{"formula": "MnPt2Ni9", "sg": "P-3m1", "xc": "DFT-PBEsol", "unit-cell volume [Å³]": 137.0, "number of formula units Z": 1}
{"formula": "CsSnSe2S", "sg": "P-1", "xc": "r²SCAN+rVV10", "unit-cell volume (Z = 2) [Å³]": 318.8}
{"formula": "Ba3WV2O9", "sg": "P63/mmc", "xc": "PBE+U", "unit-cell volume (30 atoms) [Å³]": 420.3}
{"formula": "FeCoSi", "sg": "P-3m1", "xc": "DFT-PBE", "unit-cell volume (6 atoms) [Å³]": 65.76}
{"formula": "LaPt12B6", "sg": "R-3m", "xc": "DFT-PBEsol", "unit-cell volume (hexagonal axes, 57 atoms) [Å³]": 783.3}
{"formula": "Zn2Si2PAs3", "sg": "C2", "xc": "PET-OMat-S (machine-learned potential)", "unit-cell volume [Å³]": 343.3, "number of formula units Z": 2}
{"formula": "Ti5Al2C3 MAX phase", "xc": "DFT-r2SCAN", "unit-cell volume (hexagonal axes) [Å³]": 395.0, "number of atoms in the cell": 30}
{"formula": "cubic strontium fluoride", "xc": "MACE-MPA-0 (a learned potential that was trained on PBE), at its own relaxed structure and not DFT's", "unit-cell volume (Z = 4) [Å³]": 203.5}
{"formula": "V2WNb2C5", "sg": "R-3m", "xc": "DFT-PBE", "unit-cell volume (hexagonal axes, 30 atoms) [Å³]": 306.6}
{"formula": "TaVCN", "sg": "R3m", "xc": "DFT-r2SCAN", "unit-cell volume (hexagonal axes, 12 atoms) [Å³]": 119.9}
{"formula": "Ti2Si3C5", "sg": "P3m1", "xc": "DFT-PBEsol", "unit-cell volume [Å³]": 113.7, "number of atoms in the cell": 10, "volume per atom [Å³]": 11.37}
{"formula": "GaAl3N3P", "sg": "Amm2", "xc": "ωB97X", "remark": "doubtful: the cell isn't fully relaxed", "unit-cell volume (16 atoms) [Å³]": 205.2, "volume per atom [Å³]": 12.83}
{"formula": "RhPt3", "sg": "Pm-3m", "xc": "r²SCAN+rVV10", "unit-cell volume [Å³]": 58.91, "number of atoms in the cell": 4, "volume per atom [Å³]": 14.73}
{"formula": "FeCo3N4", "sg": "P-43m", "xc": "DFT-PBEsol", "unit-cell volume (8 atoms) [Å³]": 73.57}
{"formula": "ZrBeSi", "sg": "P63/mmc", "xc": "WC", "unit-cell volume (6 atoms) [Å³]": 85.80}
{"formula": "C6N4S6", "sg": "P-1", "xc": "r²SCAN+D4", "unit-cell volume (Z = 1) [Å³]": 257.6}